| crystal | symmetry | system | method | result |
|---|---|---|---|---|
| NaCl-type strontium oxide | - | +1.5% strain applied along the [001] axis | r2SCAN meta-GGA | strain-induced change in total energy 1.779 meV atom⁻¹; σ (uniaxial, tension positive) 2.264 GPa |
| Y8GaGe5 | I-4 | - | r2SCAN meta-GGA | λ at the reflectance dip 420 nm; R_min at the reflectivity dip 36 % |
| Al2 As3 Ga1 | P3m1, #156 | - | r2SCAN meta-GGA | heat of formation -0.57 eV/atom |
| ordered InP0.5Sb0.5 | - | (110) slab, ≈9 Å thick, P → As substitution at the outermost P sites | HSE06 hybrid DFT | calculated bandgap energy 1.51 eV |
| Al1 Bi1 Ga2 P2 | I-4m2, #119 | at the lattice parameters of Ga2AlP2Sb | evGW0@r2SCAN | calculated bandgap energy 0.84 eV |
| Al2 Hg1 Se4 | Fd-3m, #227 | - | r2SCAN meta-GGA | shortest Al–Se bond length 2.58 Å; shortest Hg–Se bond length 2.63 Å |
| Ag2 Ba1 Mn1 S4 | I222, #23 | sheared by +0.75% between the [001] and [100] axes | r2SCAN meta-GGA | electronic density of states near the Fermi level (within about 0.2 eV) 0.352 states/eV per atom; spin polarisation of the electronic states near the Fermi level 77.90 %; largest local spin magnetic moment μ_spin 3.267 μB |
| HfW2 (100) deposited on ZnAl2Te4 (100) | - | - | r2SCAN+rVV10 | shortest interatomic distance across the interface 2.53 Å; interfacial dipole -1.43 eV |
| F5 K1 Ni1 Rh1 | Imma, #74 | - | r2SCAN+U | magnetization M 0.05 μB per atom |
| C2 S1 Th2 | C2/c, #15 | - | r2SCAN meta-GGA | average volume per atom 19.1 Å3/atom |
| Ba4Bi4O | P4/mmm | - | a learned potential, on a structure that the potential relaxed and DFT didn't | volume of the MLFF-optimized structure without DFT optimization 33.40 Å3/atom; formation energy from a machine-learning potential on its own relaxed structure without DFT relaxation -1.213 eV/atom; machine-learned force field energy above the hull of competing phases (MLFF-optimised geometry, not optimised by DFT) 188 meV atom⁻¹ |
| half-Heusler yttrium platinum antimonide(110) surface | - | YPtSb termination above YPtSb | r2SCAN meta-GGA | outward relaxation of surface Y atoms relative to the slab center -0.02 Å; outward relaxation of surface Pt atoms relative to the slab center -0.22 Å; outward relaxation of surface Sb atoms relative to the slab center 0.13 Å |
| Co1 Fe3 | Imma, #74 | - | r2SCAN meta-GGA | perceptual lightness L* 78; CIELAB a* 1; b* (CIELAB color) 2; C* 2 |
| KSr2TiCl8 | P2/m | - | r2SCAN+U+rVV10 | calculated bandgap energy 1.75 eV |
| Ag3TaSSe3 | R3m | -0.75% biaxial strain in the (0001) plane | r2SCAN meta-GGA | calculated E_g^dir 2.369 eV |
| potassium hexahydroxoplumbate(IV) (K2Pb(OH)6) | R-3, #148 | (10-11) surface plane, H termination above O, from the bulk band edges | HSE06 hybrid DFT | surface ionization potential (IP) 6.85 eV |